Li2CuO2 (lithium cuprate) [Immm, orthorhombic], start: r²SCAN | G0W0 from r2SCAN | G0W0 quasiparticle band gap (r2SCAN starting point) 3.13 eV | smallest same-spin direct gap from G0W0 on top of r²SCAN 3.58 eV | splitting between majority- and minority-spin conduction band minima in r²SCAN-based G0W0 0.00 eV | VBM spin splitting from G0W0 with an r2SCAN starting point 0.00 eV